TlInS2-III (space group P63/mmc)
functional: LDA (VWN)
remark: doubtful: it includes the strain energy of another functional's geometry
E − E(R-3m): -2.71 meV/atom